| crystal | symmetry | system | theory | remark | result |
|---|---|---|---|---|---|
| monoclinic Ga(SO4)F | C2/c, #15 | - | r2SCAN | - | elastic shear modulus 52.8 GPa; modulus of elasticity in tension 130 GPa; Poisson coefficient 0.23; mass density 3.91 g/cc; bulk modulus (K) 68.9 GPa; elastic anisotropy index Aᵁ 1.3 |
| Ti4CoBi2 | I4/mcm | - | r2SCAN | - | DOS(EF) (with SOC) 0.54 per eV per atom |
| Hf4Mo | C2/m | - | PBEsol+DMFT | - | largest persistent d-electron local moment in the paramagnet 0.093 Bohr magnetons; max. d-shell μ_inst 1.733 Bohr magnetons; QP mass enhancement 1.025 |
| Ti(10-10)–1L-antimonene interface | - | - | r²SCAN+rVV10 | the sheet didn't stay whole | unrelaxed separation energy per unit area 4.25 J m⁻²; interfacial spacing 1.75 Å; work function Φ of the contact 3.75 eV; vacuum level with the sheet relative to that without it 0.584 eV |
| hexagonal URhGa | P-62m, #189 | - | r2SCAN | - | mean Bader effective charge QB of U 1.37 e; mean Bader effective charge QB of Rh -1.30 e; mean Bader effective charge QB of Ga -0.07 e |
| NaAgMgBr4 | Imma | - | r²SCAN+rVV10 | - | electron band mass 0.30 m_0 |
| monoclinic Zr2AlSi2 | C2/c, #15 | - | r2SCAN | - | free-carrier plasma frequency 3.91 eV; Fermi velocity vF (rms) 4.88 ×10⁵ m/s; bulk resistivity × electron mean free path 16.5 ×10⁻¹⁶ Ω m²; minimum plasma frequency 3.64 eV; highest plasma frequency ωp in any direction 4.18 eV; ρλ along the most favorable axis 14.6 ×10⁻¹⁶ Ω m² |
| hexagonal Ga2TeSe | P-6m2, #187 | uniaxially strained by -2.4% along [11-20] | rVV10 | - | strain energy Es 3.576 meV per atom; uniaxial stress (+ tensile, − compressive) -1.716 GPa |
| CaO(100) (Fm-3m)/Ca2Si(001) (Pnma) interface | - | - | r²SCAN+rVV10 | - | ideal work of separation (W_sep) 0.560 J m⁻²; shortest interfacial contact distance 2.37 Å; interfacial dipole energy -1.47 eV |
| orthorhombic Sr3AlP3 | Cmce, #64 | small hole polaron | r²SCAN+rVV10 | no self-trapped carrier was found | self-trapping energy 0.00 eV |
| Zr5Sn3Ge | P63/mcm | - | r2SCAN | - | DOS at the Fermi level 0.50 per eV per atom |
| CeGaO3 | Pnma | - | HSE06 | - | calculated smallest direct band-gap energy Eg,dir 3.39 eV |
| monoclinic KCrP2Se4S3 | C2, #5 | - | r²SCAN+rVV10 | - | average volume per atom 25.1 A^3/atom |
| hexagonal V | P6_3/mmc, #194 | - | r2SCAN | - | 3d-projected local density of states at the Fermi level per eV per vanadium atom 0.50 |
| orthorhombic Ca2CuO3 | Immm, #71 | - | GW (G0W0@r²SCAN) | - | quasiparticle residue at the top of the valence band 0.69; quasiparticle weight at the conduction band minimum 0.66 |
| rhombohedral ZnInPTe | R3m, #160 | carriers: both | HSE06 with spin-orbit coupling where it matters, averaged at 300 K | - | average hole effective mass (HSE06) 0.36 m_0 |